compound & space group & method & result \\
\hline
ordered Sn$_{0.25}$Si$_{0.75}$ & Cm & DFT-r2SCAN & unit-cell volume (16 atoms) 374.1 Å³ \\
Sc$_6$As$_3$SeS$_2$ & C2/m & DFT-r2SCAN & unit-cell volume 470.2 Å³; number of atoms in the cell 24 \\